Q: What does RPA+ on HSE06's orbitals give for Cl migration by the interstitial mechanism in AlN (wurtzite, charge +1) (remark: this method missed its lab check)?
A: The three-dimensional diffusion barrier is 1.57 eV.

Task: estimate the CCSD(T) embedded in RPA+ result for diffusion of interstitial Cl in bixbyite In2O3 (q=+1) (remark: this method missed its lab check).
Answer: three-dimensional diffusion barrier 1.51 eV

Q: What does RPA+ on r2SCAN's orbitals give for diffusion of interstitial F in hexagonal La2O3 (q=-1) (remark: this method missed its lab check)?
A: The migration barrier in the (0 0 1) plane is 1.43 eV.

Q: What does DFT-r2SCAN give for Sc migration by the vacancy mechanism in Sc2O3 (bixbyite, charge -3) (remark: not checked against measurements)?
A: The E_m (shortest jump, 3.24 Å) is 2.76 eV.

Q: What does CCSD(T) embedded in RPA+ give for diffusion of interstitial Mg in zinc-blende GaP (q=+2) (remark: The region's orbitals weren't clearly set apart from the rest in both structures, so the two regions may not be alike)?
A: The three-dimensional diffusion barrier is 1.05 eV.

Task: estimate the RPA+ on HSE06's orbitals result for the F–vacancy pair moving on the O sublattice in monoclinic HfO2 (q=+3) (remark: The guest and the vacancy have formal charges of one sign, so they may repel, and be kept together only by the definition; this method missed its lab check).
Answer: migration barrier in the (1 0 0) plane 1.45 eV

Task: estimate the DFT-r2SCAN result for diffusion of interstitial Be in corundum Al2O3 (q=+2) (remark: this method missed its lab check).
Answer: three-dimensional diffusion barrier 1.72 eV

Q: What does DFT-r2SCAN give for diffusion of interstitial F in ordered zinc-blende Si0.5Ge0.5 (q=-1) (remark: not checked against measurements)?
A: The three-dimensional diffusion barrier is 0.91 eV.